Calculated properties

[r2SCAN+rVV10] film of cubic ZnGa₂O₄(110) on tetragonal AlInP₂(112) [zincblende (110)]: ideal work of separation (W_sep) = 1.67 J/m², shortest film–substrate distance = 1.79 angstrom, interface dipole barrier = 0.13 eV
[r2SCAN+rVV10] film of cubic CaO(100) on hexagonal GaN(112̄0): ideal work of separation (W_sep) = 0.876 J/m², shortest film–substrate distance = 1.97 angstrom, interface dipole barrier = -2.12 eV
[r2SCAN+rVV10] film of cubic SrF₂(110) on cubic CuI(110): ideal work of separation (W_sep) = 0.445 J/m², shortest film–substrate distance = 2.09 angstrom, interface dipole barrier = -1.36 eV
[r2SCAN+rVV10] Pnma GeSe(100) on P-4m2 CdZnTe2(100) [zincblende (110)], fit 2: ideal work of separation (W_sep) = 0.272 J/m², shortest film–substrate distance = 3.25 angstrom, interface dipole barrier = 0.136 eV
[r2SCAN+rVV10] film of cubic SnF₃(100) on cubic KCl(100): ideal work of separation (W_sep) = 0.262 J/m², shortest film–substrate distance = 2.53 angstrom, interface dipole barrier = 1.25 eV
[r2SCAN+rVV10] Fm-3m CdF2(110) on Fm-3m BaTe(100): ideal work of separation (W_sep) = 0.808 J/m², shortest film–substrate distance = 2.51 angstrom, interface dipole barrier = 0.184 eV
[r2SCAN+rVV10] Pm-3m ScPd3(100) on Fm-3m VN(100): ideal work of separation (W_sep) = 2.90 J/m², shortest film–substrate distance = 2.08 angstrom, work function difference (film minus the substrate) = 0.284 eV
[r2SCAN+rVV10] film of monoclinic ZnSiO₃(010) on hexagonal MoTe₂(0001), coincidence cell 2: ideal work of separation (W_sep) = 0.308 J/m², shortest film–substrate distance = 2.89 angstrom, interface dipole barrier = 0.435 eV
[r2SCAN+rVV10] film of hexagonal Re(0001) on hexagonal Nb₄AlC₃(0001): ideal work of separation (W_sep) = 5.18 J/m², shortest film–substrate distance = 2.65 angstrom, work function difference (film minus the substrate) = 0.60 eV
[r2SCAN+rVV10] Cmce Bi2TeO6(110) on I-42d ZnCN2(100): ideal work of separation (W_sep) = 1.20 J/m², shortest film–substrate distance = 1.95 angstrom, interface dipole barrier = -1.15 eV
[r2SCAN+rVV10] P-6m2 WC(10-10) on P63/mmc Tl(10-10): ideal work of separation (W_sep) = 1.61 J/m², shortest film–substrate distance = 2.37 angstrom, work function difference (film minus the substrate) = 1.83 eV
[r2SCAN+rVV10] film of fcc Pt(111) on hexagonal CdS(0001)A (remark: this method failed a lab check: work of separation): ideal work of separation (W_sep) = 2.01 J/m²
[r2SCAN+rVV10] film of pyrite-type PtAs₂(110) on cubic GeTe(110), coincidence cell 2: ideal work of separation (W_sep) = 1.50 J/m², shortest film–substrate distance = 2.48 angstrom, interface dipole barrier = 0.0587 eV
[r2SCAN+rVV10] film of cubic CuI(110) on tetragonal CuInS₂(101): ideal work of adhesion = 0.56 J/m², shortest cross-interface distance d_min = 2.16 angstrom, interface dipole potential step = -0.04 eV
[r2SCAN+rVV10] film of orthorhombic Sr₂PdO₃(001) on cubic La₂Hf₂O₇(110): ideal work of separation (W_sep) = 1.14 J/m², shortest film–substrate distance = 2.09 angstrom, interface dipole barrier = -1.18 eV
[r2SCAN+rVV10] film of tetragonal NbP(103) on monoclinic Al₂O₃(100) (remark: this method failed a lab check: work of separation): ideal work of separation (W_sep) = 0.38 J/m²
[r2SCAN+rVV10] film of hexagonal PtSb(101̄0) on cubic Li₂Te(111), coincidence cell 2 (remark: this method failed a lab check: work of separation): ideal work of separation (W_sep) = 0.434 J/m²
[r2SCAN+rVV10] Pm-3m Sc3InN(100) on P-62m CaAgAs(10-10) (remark: this method failed a lab check: work of separation): ideal work of separation (W_sep) = 2.38 J/m²
[r2SCAN+rVV10] R-3m KLaTe2(10-14) on Fm-3m LaP(100): ideal work of separation (W_sep) = 0.56 J/m², shortest film–substrate distance = 3.15 angstrom, interface dipole barrier = 0.25 eV
[r2SCAN+rVV10] film of tetragonal MoO₂(100) on fluorite-type PtIn₂(110): ideal work of separation (W_sep) = 0.815 J/m², shortest film–substrate distance = 2.17 angstrom, work function difference (film minus the substrate) = 1.86 eV
[r2SCAN+rVV10] film of tetragonal Hf₃Ge₂(100) on fcc Au(110), coincidence cell 3: ideal work of separation (W_sep) = 3.82 J/m², shortest film–substrate distance = 2.58 angstrom, work function difference (film minus the substrate) = -1.64 eV
[r2SCAN+rVV10] I-4 Ni3P(110) on Fm-3m LiH(100) (remark: this method failed a lab check: work of separation): ideal work of separation (W_sep) = 1.13 J/m²
[r2SCAN+rVV10] Pm-3m YAg(110) on Pnma SrV2O6(101) (remark: this method failed a lab check: work of separation): ideal work of separation (W_sep) = 2.74 J/m²
[r2SCAN+rVV10] Pm-3m Ca3BiN(110) on Pm-3m BaSnO3(110): ideal work of separation (W_sep) = 1.20 J/m², shortest film–substrate distance = 2.30 angstrom, interface dipole barrier = -2.06 eV